Calculated properties

With r2SCAN+rVV10, we obtain for NaFeS₂ (C2/m) a Fe 3d orbital occupancy per atom of 6.3, a centroid of the occupied Fe 3d PDOS (E_VBM = 0) of -3.55 eV, a S 3p orbital occupancy per atom of 4.9 and a centroid of the occupied S 3p PDOS (E_VBM = 0) of -2.58 eV. Calculations on Na₃TlAt₄ (Cmmm) with r2SCAN+rVV10 yield a Tl 6s orbital occupancy per atom of 2.0, a centroid of the occupied Tl 6s PDOS (E_VBM = 0) of -4.15 eV, a Tl 6p orbital occupancy per atom of 1.1, a centroid of the occupied Tl 6p PDOS (E_VBM = 0) of -3.11 eV, an At 6p orbital occupancy per atom of 5.5 and a centroid of the occupied At 6p PDOS (E_VBM = 0) of -1.49 eV. Calculations on CaNi₂In (Pmma) with r2SCAN meta-GGA yield a Ni 3d orbital occupancy per atom of 8.9, an occupied Ni 3d band center relative to the Fermi level of -1.66 eV, an In 5s orbital occupancy per atom of 1.4, an occupied In 5s band center relative to the Fermi level of -5.82 eV, an In 5p orbital occupancy per atom of 2.6 and an occupied In 5p band center relative to the Fermi level of -2.48 eV. Calculations on ordered Ti₃In₀.₇₅Al₀.₂₅ (P4/mmm) with r2SCAN meta-GGA yield a Ti 3d orbital occupancy per atom of 2.9, an occupied Ti 3d band center relative to the Fermi level of -1.46 eV, an In 5s orbital occupancy per atom of 1.2, an occupied In 5s band center relative to the Fermi level of -6.39 eV, an In 5p orbital occupancy per atom of 2.9 and an occupied In 5p band center relative to the Fermi level of -2.44 eV. With r2SCAN meta-GGA, we obtain for CsBi(SO4)2 (R-3) a S 3p orbital occupancy per atom of 1.2, a centroid of the occupied S 3p PDOS (E_VBM = 0) of -6.08 eV, an O 2p orbital occupancy per atom of 4.9 and a centroid of the occupied O 2p PDOS (E_VBM = 0) of -2.90 eV. Calculations on CaRu₂SiC (Cmcm) with r2SCAN meta-GGA yield a Ru 4d orbital occupancy per atom of 7.4, an occupied Ru 4d band center relative to the Fermi level of -2.92 eV, a Si 3p orbital occupancy per atom of 2.9, an occupied Si 3p band center relative to the Fermi level of -3.48 eV, a C 2p orbital occupancy per atom of 3.1 and an occupied C 2p band center relative to the Fermi level of -4.03 eV. With r2SCAN+U, we obtain for LiMnPaO5 (C2/c) a Mn 3d orbital occupancy per atom of 4.8, a centroid of the occupied Mn 3d PDOS (E_VBM = 0) of -3.86 eV, a Pa 6d orbital occupancy per atom of 1.5, a centroid of the occupied Pa 6d PDOS (E_VBM = 0) of -3.60 eV, a Pa 5f orbital occupancy per atom of 1.5 and a centroid of the occupied Pa 5f PDOS (E_VBM = 0) of -2.02 eV. Calculations on Sr₅PbTe₆ (C2/m) with r2SCAN+rVV10 yield a Pb 6s orbital occupancy per atom of 2.0, a centroid of the occupied Pb 6s PDOS (E_VBM = 0) of -6.98 eV, a Pb 6p orbital occupancy per atom of 1.7, a Te 5s orbital occupancy per atom of 1.8, a centroid of the occupied Te 5s PDOS (E_VBM = 0) of -9.71 eV and a Te 5p orbital occupancy per atom of 5.3. Calculations on Sr₂Rh₄SnSb₃ (P4̄m2) with r2SCAN meta-GGA yield a Rh 4d orbital occupancy per atom of 8.6, an occupied Rh 4d band center relative to the Fermi level of -2.50 eV, a Sn 5s orbital occupancy per atom of 1.5, an occupied Sn 5s band center relative to the Fermi level of -7.74 eV, a Sn 5p orbital occupancy per atom of 2.8 and an occupied Sn 5p band center relative to the Fermi level of -3.19 eV. Calculations on NiAl₆Si₂ (P6̄2m) with r2SCAN meta-GGA yield a Ni 3d orbital occupancy per atom of 8.9, an occupied Ni 3d band center relative to the Fermi level of -3.15 eV, an Al 3p orbital occupancy per atom of 2.0, an occupied Al 3p band center relative to the Fermi level of -5.05 eV, a Si 3p orbital occupancy per atom of 3.1 and an occupied Si 3p band center relative to the Fermi level of -4.10 eV. With r2SCAN meta-GGA, we obtain for ordered Sc₃Ga₁.₅Al₀.₅ (P2₁/m) a Sc 3d orbital occupancy per atom of 1.9, an occupied Sc 3d band center relative to the Fermi level of -1.45 eV, a Ga 4s orbital occupancy per atom of 1.2, an occupied Ga 4s band center relative to the Fermi level of -6.53 eV, a Ga 4p orbital occupancy per atom of 2.6 and an occupied Ga 4p band center relative to the Fermi level of -2.21 eV. Calculations on NH5FeP3O10 (C2/c) with r2SCAN+U yield a N 2p orbital occupancy per atom of 4.2, a centroid of the occupied N 2p PDOS (E_VBM = 0) of -7.01 eV, a H 1s orbital occupancy per atom of 0.4, a centroid of the occupied H 1s PDOS (E_VBM = 0) of -7.11 eV, a Fe 3d orbital occupancy per atom of 5.6 and a centroid of the occupied Fe 3d PDOS (E_VBM = 0) of -5.67 eV. Calculations on HfCrB₂ (Amm2) with r2SCAN meta-GGA yield a Hf 5d orbital occupancy per atom of 3.0, an occupied Hf 5d band center relative to the Fermi level of -3.29 eV, a Cr 3d orbital occupancy per atom of 5.1, an occupied Cr 3d band center relative to the Fermi level of -2.18 eV, a B 2p orbital occupancy per atom of 2.5 and an occupied B 2p band center relative to the Fermi level of -4.60 eV. Calculations on HfRhGa₂ (Cmcm) with r2SCAN meta-GGA yield a Hf 5d orbital occupancy per atom of 2.9, an occupied Hf 5d band center relative to the Fermi level of -2.45 eV, a Rh 4d orbital occupancy per atom of 8.3, an occupied Rh 4d band center relative to the Fermi level of -2.83 eV, a Ga 4s orbital occupancy per atom of 1.0 and an occupied Ga 4s band center relative to the Fermi level of -7.22 eV. Calculations on SrCo₂Br₆ (C2/c) with r2SCAN+U+rVV10 yield a Co 3d orbital occupancy per atom of 7.3, a centroid of the occupied Co 3d PDOS (E_VBM = 0) of -3.43 eV, a Br 4p orbital occupancy per atom of 5.6 and a centroid of the occupied Br 4p PDOS (E_VBM = 0) of -1.75 eV. Calculations on MgSb2Se4 (C2/m) with r2SCAN+rVV10 yield a Sb 5s orbital occupancy per atom of 2.0, a centroid of the occupied Sb 5s PDOS (E_VBM = 0) of -8.43 eV, a Sb 5p orbital occupancy per atom of 2.4, a Se 4p orbital occupancy per atom of 4.7 and a centroid of the occupied Se 4p PDOS (E_VBM = 0) of -2.84 eV. Calculations on Bi₂NiScO₆ (Pc) with r2SCAN+U yield a Bi 6s orbital occupancy per atom of 1.7, a centroid of the occupied Bi 6s PDOS (E_VBM = 0) of -8.45 eV, a Bi 6p orbital occupancy per atom of 1.3, a centroid of the occupied Bi 6p PDOS (E_VBM = 0) of -4.13 eV, a Ni 3d orbital occupancy per atom of 8.2 and a centroid of the occupied Ni 3d PDOS (E_VBM = 0) of -2.99 eV. With r2SCAN meta-GGA, we obtain for La₂Ag₆Al₉ (P6/mmm) a La 5d orbital occupancy per atom of 2.3, an occupied La 5d band center relative to the Fermi level of -2.36 eV, a La 4f orbital occupancy per atom of 0.1, an occupied La 4f band center relative to the Fermi level of -1.97 eV, an Ag 4d orbital occupancy per atom of 9.7 and an occupied Ag 4d band center relative to the Fermi level of -5.75 eV. Calculations on quadruple perovskite NdCu₃Fe₄O₁₂ with r2SCAN+U yield a Nd 5d orbital occupancy per atom of 1.2, a centroid of the occupied Nd 5d PDOS (E_VBM = 0) of -3.15 eV, a Cu 3d orbital occupancy per atom of 9.1, a centroid of the occupied Cu 3d PDOS (E_VBM = 0) of -3.91 eV, a Fe 3d orbital occupancy per atom of 5.6 and a centroid of the occupied Fe 3d PDOS (E_VBM = 0) of -5.52 eV. With r2SCAN meta-GGA, we obtain for Na3Mg2H7 (I4/mmm) a H 1s orbital occupancy per atom of 1.7 and a centroid of the occupied H 1s PDOS (E_VBM = 0) of -1.95 eV. Calculations on Rh₆ZnIn₅ (Cmmm) with r2SCAN meta-GGA yield an In 5p orbital occupancy per atom of 2.0 and an occupied In 5p band center relative to the Fermi level of -4.25 eV. Calculations on Li₄CuV₅O₁₅Cl (P4) with r2SCAN+U yield a Cl 3p orbital occupancy per atom of 5.7 and a centroid of the occupied Cl 3p PDOS (E_VBM = 0) of -2.06 eV. With r2SCAN+U, we obtain for AlCrIrO6 (P42nm) an O 2p orbital occupancy per atom of 4.9 and a centroid of the occupied O 2p PDOS (E_VBM = 0) of -3.97 eV. Calculations on Sc₂InPuO₈ (Cmmm) with r2SCAN+U yield a Pu 6d orbital occupancy per atom of 1.6, a centroid of the occupied Pu 6d PDOS (E_VBM = 0) of -3.68 eV, a Pu 5f orbital occupancy per atom of 4.7, a centroid of the occupied Pu 5f PDOS (E_VBM = 0) of -2.16 eV, an O 2p orbital occupancy per atom of 4.7 and a centroid of the occupied O 2p PDOS (E_VBM = 0) of -2.09 eV. Calculations on LaY₂In (P4/mmm) with r2SCAN meta-GGA yield an In 5s orbital occupancy per atom of 1.2, an occupied In 5s band center relative to the Fermi level of -5.66 eV, an In 5p orbital occupancy per atom of 2.3 and an occupied In 5p band center relative to the Fermi level of -1.84 eV. With r2SCAN meta-GGA, we obtain for Y₅Al₂Bi (I4/mcm) an Y 4d orbital occupancy per atom of 2.0, an occupied Y 4d band center relative to the Fermi level of -1.62 eV, an Al 3p orbital occupancy per atom of 2.4, an occupied Al 3p band center relative to the Fermi level of -1.64 eV, a Bi 6s orbital occupancy per atom of 1.6 and an occupied Bi 6s band center relative to the Fermi level of -11.49 eV. Calculations on La₃Pd₄Ga₂ (C2/m) with r2SCAN meta-GGA yield a La 5d orbital occupancy per atom of 2.0, an occupied La 5d band center relative to the Fermi level of -2.30 eV, a La 4f orbital occupancy per atom of 0.2, an occupied La 4f band center relative to the Fermi level of -2.01 eV, a Pd 4d orbital occupancy per atom of 9.2 and an occupied Pd 4d band center relative to the Fermi level of -3.21 eV. Calculations on UIBr₂ (Cmcm) with r2SCAN+rVV10 yield a U 6d orbital occupancy per atom of 1.8, a U 5f orbital occupancy per atom of 3.2, a centroid of the occupied U 5f PDOS (E_VBM = 0) of -0.39 eV, an I 5p orbital occupancy per atom of 5.2, a centroid of the occupied I 5p PDOS (E_VBM = 0) of -3.10 eV and a Br 4p orbital occupancy per atom of 5.3. Calculations on AgHg₂InS₄ (Cm) with r2SCAN+rVV10 yield an In 5p orbital occupancy per atom of 1.5, a S 3p orbital occupancy per atom of 4.9 and an occupied S 3p band center relative to the Fermi level of -3.21 eV. Calculations on Mg₃IrAl₃Ge₂ (P6̄2m) with r2SCAN meta-GGA yield an Ir 5d orbital occupancy per atom of 8.4, an occupied Ir 5d band center relative to the Fermi level of -2.89 eV, an Al 3p orbital occupancy per atom of 2.4, an occupied Al 3p band center relative to the Fermi level of -3.96 eV, a Ge 4s orbital occupancy per atom of 1.5 and an occupied Ge 4s band center relative to the Fermi level of -8.51 eV. With r2SCAN meta-GGA, we obtain for MoCo₃Al₂ (P4/mmm) a Mo 4d orbital occupancy per atom of 5.3, an occupied Mo 4d band center relative to the Fermi level of -2.96 eV, a Co 3d orbital occupancy per atom of 7.9, an occupied Co 3d band center relative to the Fermi level of -2.41 eV, an Al 3p orbital occupancy per atom of 2.4 and an occupied Al 3p band center relative to the Fermi level of -4.40 eV. Calculations on Y2CmN3 (P-3m1) with r2SCAN meta-GGA yield a N 2p orbital occupancy per atom of 4.1 and an occupied N 2p band center relative to the Fermi level of -2.44 eV.